With PET-OMat-S (machine-learned potential), we obtain for Sc7SnGeTe2 (Cm) a unit cell volume of 516.4 Å³ and a number of atoms in the cell of 22.
Calculations on tetragonal Ni4W (I4/m, #87) with OFR2 yield a unit cell volume of 112.8 Å³, a number of atoms in the cell of 10 and a volume per atom of 11.28 Å³.
With WC, we obtain for tetragonal MoSi2 (P4/mmm, #123) a unit cell volume (3 atoms) of 47.02 Å³.
With PET-OMat-S (machine-learned potential), we obtain for trigonal Al2CaSi2 (P-3m1, #164) a unit cell volume of 106.2 Å³ and a number of formula units Z of 1.
With HSE06, we obtain for orthorhombic FePt4Ru (Cmmm, #65) (remark: doubtful) a unit cell volume of 174.3 Å³, a number of formula units Z of 2 and a volume per atom of 14.53 Å³.
Calculations on monoclinic K3NpSe4 (P2/c, #13) with r²SCAN+rVV10 yield a unit cell volume of 502.6 Å³ and a number of atoms in the cell of 16.
With CHGNet 0.3.0 (machine-learned potential), we obtain for cubic CdF2 a unit cell volume (Z = 4) of 165.9 Å³.
With SevenNet-0+D3(BJ) (machine-learned potential), we obtain for CaSrZr2O6 (Cmmm) a unit cell volume of 275.6 Å³ and a number of formula units Z of 2.
With r2SCAN, we obtain for monoclinic AgCoCu6 (P2/m, #10) a unit cell volume of 98.30 Å³ and a number of formula units Z of 1.
With SCAN+rVV10, we obtain for orthorhombic FeNb5 (Cmmm, #65) a unit cell volume of 197.0 Å³, a number of formula units Z of 2 and a volume per atom of 16.42 Å³.
Calculations on tetragonal AlK2Te4Tl (I-42m, #121) with BEEF-vdW yield a unit cell volume of 578.3 Å³ and a number of atoms in the cell of 16.
Calculations on tetragonal AgIr2Mg2Zn5 (P4/mbm, #127) with r2SCAN yield a unit cell volume of 321.6 Å³ and a number of formula units Z of 2.
With PBEsol, we obtain for CdGa2Se4 (P-42m) a unit cell volume (Z = 1) of 177.0 Å³.
With PBEsol, we obtain for orthorhombic ordered Ta0.5Nb0.5Sb (Imm2, #44) a unit cell volume (8 atoms) of 165.0 Å³ and a volume per atom of 20.62 Å³.
With BLYP, we obtain for cubic Rb3Sb a unit cell volume (16 atoms) of 764.6 Å³ and a volume per atom of 47.79 Å³.
With r²SCAN+rVV10, we obtain for trigonal GaIn7Se7Zr (P3m1, #156) a unit cell volume of 456.1 Å³ and a number of formula units Z of 1.
Calculations on rhombohedral H4INO3 (R3, #146) with r²SCAN+D4 yield a unit cell volume (hexagonal axes) of 277.6 Å³, a number of atoms in the cell of 27 and a volume per atom of 10.28 Å³.
With r2SCAN, we obtain for monoclinic AlBa2Ge2 (C2/m, #12) a unit cell volume (Z = 4) of 679.8 Å³.
Calculations on orthorhombic Ca4NSbTe (Cmcm, #63) with r²SCAN+rVV10 yield a unit cell volume of 720.7 Å³ and a number of atoms in the cell of 28.
Calculations on oldhamite (CaS) with r²SCAN-L yield a unit cell volume (8 atoms) of 181.8 Å³ and a volume per atom of 22.73 Å³.
Calculations on monoclinic As2PdPtSr2 (Pc, #7) with HSE06 yield a unit cell volume (12 atoms) of 279.1 Å³.
With PBEsol, we obtain for rhombohedral MoN4Ti2Zr (R3m, #160) a unit cell volume (hexagonal axes, 24 atoms) of 241.2 Å³ and a volume per atom of 10.05 Å³.
With r2SCAN, we obtain for Nb3Mo5 (Amm2) a unit cell volume (Z = 2) of 262.7 Å³.
Calculations on tetragonal Al2LuPt2 (P4/nmm, #129) with SevenNet-0 (machine-learned potential) yield a unit cell volume of 181.2 Å³ and a number of formula units Z of 2.
With HSE06, we obtain for monoclinic Mg5Se6Sr (C2/m, #12) a unit cell volume (24 atoms) of 529.1 Å³.
With PBE, we obtain for cristobalite-type AlPO4 (I-4) a unit cell volume of 193.2 Å³ and a number of atoms in the cell of 12.
With r2SCAN, we obtain for mu-Fe7W6 a unit cell volume (hexagonal axes) of 516.4 Å³, a number of atoms in the cell of 39 and a volume per atom of 13.24 Å³.
With HSE06, we obtain for Gd4PtHg2Ga (Pmmm) a unit cell volume of 197.3 Å³, a number of atoms in the cell of 8 and a volume per atom of 24.66 Å³.
With PET-OMat-S (machine-learned potential), we obtain for tetragonal Fe4IrRu4 (I4/mmm, #139) a unit cell volume of 222.2 Å³ and a number of formula units Z of 2.
With HSEsol, we obtain for hexagonal Cu2LaSi3 (P6/mmm, #191) a unit cell volume of 94.95 Å³ and a number of formula units Z of 1.
With r2SCAN, we obtain for cubic P2ScZr (Fd-3m, #227) a unit cell volume of 1191 Å³ and a number of atoms in the cell of 64.
Calculations on KBa6TaSi6F42 (R-3) with r2SCAN yield a unit cell volume (hexagonal axes, 168 atoms) of 2221 Å³.